Calculated properties

r²SCAN+rVV10 predicts that Pt3In4Sn (R-3m) has a volume of the conventional unit cell (hexagonal axes) of 498.5 Å³ and a number of formula units Z of 3.

r²SCAN gives Ga$_3$AlSb$_4$ (#156) a volume of the conventional unit cell of 232.4 Å³, a number of formula units Z of 1 and a volume per atom of 29.05 Å³.

LDA gives Cu$_3$Sn (#194) a volume of the conventional unit cell of 107.8 Å³ and a number of formula units Z of 2.

HSE06 gives LiI (#156) a volume of the conventional unit cell of 260.6 Å³ and a number of atoms in the cell of 8.